Calculated properties

WRh2Al (P4/mmm, #123)
functional: PBEsol+DMFT
Sommerfeld constant: 2.580 mJ/(mol K²)

Ni, biaxially strained by +1.5% in the (110) plane, cell otherwise fixed
functional: PBEsol+DMFT
Sommerfeld constant: 24.04 mJ/(mol K²)
expt.: unstrained Ni (Fm-3m): Sommerfeld coefficient = 7.1 mJ/(mol K²) (critically evaluated literature value)

Ti3Sn (Pm-3m, #221), biaxially strained by -2.4% in the (110) plane
functional: PBEsol+DMFT
Sommerfeld constant: 18.340 mJ/(mol K²)

YFe4Sn6, thin (001)-oriented layer, thickness t ≈ 9 Å (ordered-cell indices), Si substitution at the outermost Sn sites
functional: PBEsol+DMFT
Sommerfeld constant: 174.9 mJ/(mol K²)

L12 Ni3Si
functional: PBEsol+DMFT
Sommerfeld constant: 7.152 mJ/(mol K²)

Ta2RuSi2 (P4/mbm, #127)
functional: PBEsol+DMFT
Sommerfeld constant: 1.495 mJ/(mol K²)

Rh3Co3Al2 (Pm, #6)
functional: PBEsol+DMFT
Sommerfeld constant: 151.60 mJ/(mol K²)

NaRh3B (P6/mmm, #191)
functional: PBEsol+DMFT
Sommerfeld constant: 13.565 mJ/(mol K²)

Mn6PtPd (Fm-3m)
functional: PBEsol+DMFT
Sommerfeld constant: 125.60 mJ/(mol K²)

Ti4Fe2As3, (010) film, about 11 Å thick ({10-10} on the underlying hexagonal axes), with Zr for the outermost Ti
functional: PBEsol+DMFT
Sommerfeld constant: 51.057 mJ/(mol K²)

TaTiCo6 (Pmm2, #25)
functional: PBEsol+DMFT
Sommerfeld constant: 39.360 mJ/(mol K²)

NaLaNiCuAs2 (P-6m2, #187)
functional: PBEsol+DMFT
Sommerfeld constant: 5.412 mJ/(mol K²)

Zr3NiO (Cmcm, #63), biaxially strained by -1% in the (001) plane
functional: PBEsol+DMFT
Sommerfeld constant: 8.300 mJ/(mol K²)

MoCo2Al (Fm-3m, #225)
functional: PBEsol+DMFT
Sommerfeld constant: 49.68 mJ/(mol K²)

TiSiSb (P4/nmm, #129)
functional: PBEsol+DMFT
Sommerfeld constant: 3.603 mJ/(mol K²)

TaNb2Si6 (C222, #21)
functional: PBEsol+DMFT
Sommerfeld constant: 8.379 mJ/(mol K²)

Ta2MoWN2 (P4mm, #99), 1/1 superlattice
functional: PBEsol+DMFT
Sommerfeld constant: 3.360 mJ/(mol K²)

NbIr2 (I41/amd, #141)
functional: PBEsol+DMFT
Sommerfeld constant: 8.400 mJ/(mol K²)

HfPdFeGa (I-4m2), +2.4% shear strain between [001] and [110]
functional: PBEsol+DMFT
Sommerfeld constant: 20.852 mJ/(mol K²)

Mo4AlSn (I422, #97)
functional: PBEsol+DMFT
Sommerfeld constant: 15.708 mJ/(mol K²)

Hf4CrFe3 (P4/mmm, #123)
functional: PBEsol+DMFT
Sommerfeld constant: 27.232 mJ/(mol K²)

FeIr3 (P63/mmc, #194)
functional: PBEsol+DMFT
remark: not the ground state
Sommerfeld constant: 24.488 mJ/(mol K²)

LaCoZn3 (Pm-3m, #221)
functional: PBEsol+DMFT
Sommerfeld constant: 15.690 mJ/(mol K²)

LaCo2Ge2 (I4/mmm)
functional: PBEsol+DMFT
Sommerfeld constant: 12.540 mJ/(mol K²)